ordered Cd0.75Zn0.25Se in P-43m, cubic, keeping the Cd3ZnS4 lattice by PBEsol+D3 => hole mass (harmonic mean over directions) 0.191 m_e
MoTcP2 in P-6m2 by r²SCAN => formation energy -0.63 eV per atom
Li4 Se4 Ti1 in I-42m, tetragonal by r²SCAN => electron effective mass 1.50 electron masses
Ga3 Mg2 Pd1 in Pmm2, orthorhombic by GGA-PBEsol => calculated band gap 0.00 eV
NaCO2Cl in C2/m by r2SCAN+SOC => valence spin splitting 0.00 meV, valence spin splitting coefficient α 0.00 eV Å, conduction spin splitting 0.00 meV, conduction spin splitting coefficient α 0.00 eV Å
La5 N1 Si3 in I4/mcm, tetragonal by HSE => sizes of the largest moments within atomic spheres (La) 0.35 μB
Ca3 O8 Sn2 Sr1 in Pm, monoclinic by GGA-PBEsol => mean electronic relative permittivity 4.023, long-wavelength refractive index (mean over directions) 2.006
Hf1 Ru1 Sc4 in P4/mmm, tetragonal by r²SCAN => states at Fermi level with spin-orbit coupling 0.88 per eV per atom, cohesive energy with spin-orbit coupling 4.90 eV/atom
CoIrPt2 in R3m by r²SCAN => magnetic moment 0.00 μB per atom
La1 Te2 Tl1 in R-3m, rhombohedral by r2SCAN+rVV10 => lattice thermal conductivity in its best direction at 300 K by the Boltzmann equation in r2SCAN 1.25 W/(m K)
In1 Na1 S4 Sn1 in I-4, tetragonal, sulfur-site vacancy by r2SCAN+rVV10 with HSE06 band edges => transition level above valence band (+2/0) 1.15 eV, transition level below conduction band (+2/0) 2.03 eV, transition level above valence band (0/-1) 2.85 eV, transition level below conduction band (0/-1) 0.33 eV, transition level above valence band (-1/-2) 2.94 eV, transition level below conduction band (-1/-2) 0.23 eV
Fe2 Sb1 Zr5 in I4/mcm, tetragonal by r²SCAN => sizes of spin moments (with spin-orbit coupling, Fe) 2.34 μB
Bi2 S1 Sb2 Te5 in Cm, monoclinic by LDA => formation energy -0.19 eV per atom
Am1 Be2 F8 K2 in R-3m, rhombohedral by r²SCAN => magnetic moment 0.54 μB per atom
Cd2 Mg1 Se6 Zn3 in Cm, monoclinic, antimony at the cadmium position (site 2 of 2), substitution level 1/6 by HSE (remark: doubtful: a missing or small moment may come from starting with too little spin, or none) => substitution energy 3.21 eV
Pb2 Pt3 Se2 (010) surface in Cmcm, orthorhombic, PtSe2-terminated, with Pb beneath by r²SCAN => surface energy 0.28 J/m²
Ba1 Br5 Mn1 in C2/c, monoclinic by r2SCAN+U+rVV10 => hole mass (at 14° from a) 0.73 m_e, hole mass (along b) 2.5 m_e, hole mass (at 14° from the normal to the ab plane) 5.6 m_e
Ca1 Ge1 La2 N1 in P4/mmm, tetragonal by r²SCAN => plasma frequency 3.35 eV, rms Fermi velocity 4.89 ×10⁵ m/s, resistivity times mean free path 22.0 ×10⁻¹⁶ Ω m², lowest plasma frequency 3.18 eV, highest plasma frequency 3.43 eV, resistivity times mean free path along best axis 20.8 ×10⁻¹⁶ Ω m²
Hf1 In1 Rh1 Ru1 in F-43m, cubic by r²SCAN => formation energy -0.74 eV per atom
ordered TeBr0.5Cl0.5 in C2/m, monoclinic by r2SCAN+rVV10 => electron effective mass 0.34 electron masses
Ge1 Hf1 Se4 in I41/a, tetragonal, -1.2% strain applied along the [100] axis by HSE => density of states within about 0.4 eV of the Fermi level 0.119 states/eV per atom, energy relative to the unstrained cell 1.207 meV/atom, uniaxial stress, positive in tension -1.444 GPa
B3 N1 P2 in Cmcm, orthorhombic by GFN1-xTB (tight binding) (remark: doubtful: the cell and its end members may not have kept one structure) => energy of mixing from BN and BP in the P63/mmc structure 90.03 meV/atom
A15 Ti3Ir by r²SCAN => root-mean-square Fermi velocity 2.59 10⁵ m/s, plasma frequency along a 3.23 eV, plasma frequency along b 3.23 eV, plasma frequency along c 3.23 eV
La1 Si3 Sr1 (001) surface in Cmcm, orthorhombic, 14.1 Å thick layer by r²SCAN => density of states within about 0.2 eV of the Fermi level 0.523 states/eV per atom
Ag6GeO4(SO4) in I41/amd, Fe on Ge's site by r2SCAN, against HSE06's band edges => defect's acceptor level, above the valence-band top 0.70 eV, defect's deepest level, from the nearer band edge 0.08 eV
Cu1 Sc1 Zr1 in I4mm, tetragonal by r²SCAN => states at the Fermi level per eV per atom of its element (Sc 3d) 1.00, states at the Fermi level per eV per atom of its element (Zr 4d) 1.51, states at the Fermi level per eV per atom of its element (Cu 3d) 0.14
Cu2 Sn1 Zr1 in P63/mmc, hexagonal, neutral copper-site vacancy, Cu-rich chemical potentials by r²SCAN => formation energy 0.21 eV
I5 In2 Rb3 in C2/m, monoclinic by PET-MAD-S 1.6 (machine-learned potential) => lowest optical phonon at the zone centre (negative if imaginary) 22.30 cm⁻¹
aluminum tetraoxycarbide (Al4CO4) in Cmc21, orthorhombic by WC => calculated widest gap near the Fermi level 3.829 eV, calculated gap between filled and empty levels 3.829 eV
Ba2 Mo1 O5 in P1, triclinic by r²SCAN => electron Frohlich coupling 10.2, mean longitudinal polar phonon 40 meV
CsAgF4 in P4/mmm, on the lattice of CsCuF4 by r²SCAN => density of states within about 0.2 eV of the Fermi level 0.200 states/eV per atom
Ga1 O3 Sc1 in C2/m, monoclinic by r²SCAN => electronic permittivity by r2SCAN 3.85